Ag3VSeS3 (R3m) by r²SCAN + spin-orbit coupling (remark: The undoped crystal's own electrons and holes change the coefficient by 10 μV/K or more up to 10¹⁸ per cm³ at 600 K and up to 10¹⁹ at 900 K, and the second set's often at heavier doping and lower temperature too. Those values hang on the gap, and on giving electrons and holes the same relaxation time. r2SCAN usually makes a gap too narrow. HSE06 gives these bands a gap of 1.67 eV) -> undoped conductivity σ along lattice vector a divided by scattering time τ at 600 K 0.0074 ×10¹⁸ per Ω m s, undoped conductivity σ along lattice vector a divided by scattering time τ at 900 K 0.19 ×10¹⁸ per Ω m s, intrinsic c-axis conductivity normalised by the relaxation time τ at 600 K 0.0067 ×10¹⁸ per Ω m s, intrinsic c-axis conductivity normalised by the relaxation time τ at 900 K 0.17 ×10¹⁸ per Ω m s
SrAuScTe3 (No. 11) by r²SCAN + spin-orbit coupling (remark: The undoped crystal's own electrons and holes change the coefficient by 10 μV/K or more up to 10¹⁹ per cm³ at 600 K and up to 10¹⁹ at 900 K, and the second set's often at heavier doping and lower temperature too. Those values hang on the gap, and on giving electrons and holes the same relaxation time. r2SCAN usually makes a gap too narrow. HSE06 gives these bands a gap of 0.57 eV) -> intrinsic σ/τ at 300 K 0.015 ×10¹⁸ per Ω m s, intrinsic σ/τ at 600 K 0.36 ×10¹⁸ per Ω m s, intrinsic σ/τ at 900 K 1.3 ×10¹⁸ per Ω m s
BaLaAgTe2Se (No. 63) by HSE06 + spin-orbit coupling -> intrinsic σ/τ at 900 K 0.00065 ×10¹⁸ per Ω m s
Cu2CdGeTe2S2 (Fmm2) by r²SCAN + spin-orbit coupling (remark: The undoped crystal's own electrons and holes change the coefficient by 10 μV/K or more up to 10¹⁸ per cm³ at 300 K, up to 10¹⁹ at 600 K and up to 10²⁰ at 900 K, and the second set's often at heavier doping and lower temperature too. Those values, of which some even have their sign reversed, hang on the gap, and on giving electrons and holes the same relaxation time. r2SCAN usually makes a gap too narrow. HSE06 gives these bands a gap of 0.72 eV) -> intrinsic σ/τ at 300 K 0.024 ×10¹⁸ per Ω m s, intrinsic σ/τ at 600 K 0.57 ×10¹⁸ per Ω m s, intrinsic σ/τ at 900 K 2.2 ×10¹⁸ per Ω m s